At the GFN1-xTB (tight binding) level, bismuth diselenide in C2/m (uniaxial strain ε = -2.4% along [010]) shows an energy relative to the unstrained cell of 2.514 meV/atom and a uniaxial stress, positive in tension of -1.468 GPa. According to r²SCAN, PrSCl in P4/nmm ([110]–[001] shear strain: +3.6%) (remark: doubtful) has an energy relative to the unstrained cell of 2.918 meV/atom. At the PET-OMat-S (machine-learned potential) level, Ti2W5 in Fmmm ((001) biaxial strain, ε∥ = -2.25%, ε⊥ = 0) shows an energy relative to the unstrained cell of 28.57 meV/atom and a mean in-plane stress, positive in tension of -13.30 GPa. At the r²SCAN level, KCuH2 in C2/m (uniaxial strain ε = +1% along [001]) shows an energy relative to the unstrained cell of 0.180 meV/atom and a uniaxial stress, positive in tension of 0.379 GPa. At the r2SCAN+SOC level, AgCuCdSiTe4 in I-4 ((110) biaxial strain, ε∥ = +2%, ε⊥ = 0) shows an energy relative to the unstrained cell of 7.878 meV/atom and a mean in-plane stress, positive in tension of 2.023 GPa. According to Stillinger-Weber (force field), Zn8SeTe7 in P3m1 ((10-10) biaxial strain, ε∥ = -3%, ε⊥ = 0) has an energy relative to the unstrained cell of 22.46 meV/atom and a mean in-plane stress, positive in tension of -4.909 GPa. At the PBEsol level, ScAlN2 in P3m1 (uniaxial strain ε = -2.25% along [11-20]) shows an energy relative to the unstrained cell of 3.541 meV/atom and a uniaxial stress, positive in tension of -4.145 GPa. According to PBEsol, RbYIn2Br6 in R3 ((10-10) plane strained biaxially by +1.6%) has an energy relative to the unstrained cell of 0.390 meV/atom and a mean in-plane stress, positive in tension of 0.114 GPa. At the PBEsol level, Na3TeF in Pm-3m (+3.6% strain along [111], no Poisson relaxation) shows an energy relative to the unstrained cell of 4.565 meV/atom and a uniaxial stress, positive in tension of 1.928 GPa. According to PET-OMat-S (machine-learned potential), N-niobium pentoxide ((001) plane strained biaxially by -1.2%) has an energy relative to the unstrained cell of 4.977 meV/atom and a mean in-plane stress, positive in tension of -4.518 GPa. At the MACE-MPA-0 (machine-learned potential) level, Sc2ZnSnO6 in R3 (-2% uniaxial strain along [0001]) shows an energy relative to the unstrained cell of 2.523 meV/atom and a uniaxial stress, positive in tension of -3.323 GPa. According to PET-OMAD-S (machine-learned potential), Ti2RuZn in P4/mmm (uniaxial strain ε = -1% along [001]) has an energy relative to the unstrained cell of 0.584 meV/atom and a uniaxial stress, positive in tension of -1.274 GPa. At the SevenNet-0 (machine-learned potential) level, SrCd2As2 in P-3m1 (uniaxial strain ε = +1.6% along [0001]) shows an energy relative to the unstrained cell of 0.908 meV/atom and a uniaxial stress, positive in tension of 0.683 GPa. According to r²SCAN, epsilon-Au3In (-3% strain along [001], no Poisson relaxation) (remark: doubtful: the k-mesh, or the interpolation on it, may be too coarse) has an energy relative to the unstrained cell of 8.896 meV/atom and a uniaxial stress, positive in tension of -5.110 GPa. According to PET-OMAD-S (machine-learned potential), In2GaS in Cmcm ((010) plane strained biaxially by -1%) has an energy relative to the unstrained cell of 1.109 meV/atom and a mean in-plane stress, positive in tension of -0.823 GPa. At the rVV10 level, YHBr2 in P6_3/mmc ((0001) plane strained biaxially by -2.4%) shows an energy relative to the unstrained cell of 9.973 meV/atom and a mean in-plane stress, positive in tension of -3.108 GPa. At the PET-OMat-S (machine-learned potential) level, Ru2NiAl in Fm-3m ((001) plane strained biaxially by +1%) shows an energy relative to the unstrained cell of 1.198 meV/atom and a mean in-plane stress, positive in tension of 1.478 GPa. According to PBEsol, rhombohedral aluminum carbide ((10-10) plane strained biaxially by +2%) has an energy relative to the unstrained cell of 9.779 meV/atom and a mean in-plane stress, positive in tension of 6.658 GPa. According to PBEsol, wurtzite boron phosphide (-3.6% strain along [0001], no Poisson relaxation) has an energy relative to the unstrained cell of 23.27 meV/atom and a uniaxial stress, positive in tension of -18.56 GPa. At the PBEsol level, In3Ga2As3Sb2 in I-4m2 (uniaxial strain ε = -1.6% along [100]) shows an energy relative to the unstrained cell of 1.742 meV/atom and a uniaxial stress, positive in tension of -1.223 GPa. At the EAM (force field) level, CoAgCu3 in R3m ((0001) plane strained biaxially by -1%) shows an energy relative to the unstrained cell of 1.701 meV/atom and a mean in-plane stress, positive in tension of -2.141 GPa. At the PBEsol level, AlB4N5 in I-4m2 (+1% uniaxial strain along [110]) shows an energy relative to the unstrained cell of 1.014 meV/atom and a uniaxial stress, positive in tension of 5.136 GPa. At the MS0 level, CuPt-ordered Ga2PAs ((0001) plane strained biaxially by +0.5%) shows an energy relative to the unstrained cell of 0.637 meV/atom and a mean in-plane stress, positive in tension of 0.933 GPa. At the r²SCAN level, Sc2InN3 in P-3m1 (+1% strain along [0001], no Poisson relaxation) shows an energy relative to the unstrained cell of 1.314 meV/atom and a uniaxial stress, positive in tension of 3.990 GPa.